Simulation summary

formula, symmetry, method, result
wurtzite GaSb, P63mc, RPBE, unit cell volume (Z = 2) 126.1 Å³
Pt₂Ni₂GeSi₃, "Pm, No. 6", LDA, unit cell volume 107.7 Å³; number of atoms in the cell 8